First-principles data

[r2SCAN meta-GGA] MoCu₃S₄ (#215), at 600 K (remark: metallic, and in good metals electrons carry most of the heat; the lattice part leaves out scattering by electrons, so may be too high): lattice thermal conductivity = 1.5 W m⁻¹ K⁻¹, phonon thermal conductivity of the isotopically pure crystal = 1.5 W m⁻¹ K⁻¹, lattice thermal conductivity at a grain size of 100 nm = 1.2 W m⁻¹ K⁻¹, thermal diffusivity due to phonons = 0.74 mm²/s, isochoric heat capacity per unit volume = 1.99 MJ/(m³ K), heat-capacity-weighted anharmonic linewidth-to-frequency ratio in percent = 6.6